DFT results

| compound | space group | theory | coefficient of the T-linear term in the electronic heat capacity [mJ/(mol K²)] |
|---|---|---|---|
| Pd$_2$RuV | P4/mmm | PBEsol+DMFT | 9.240 |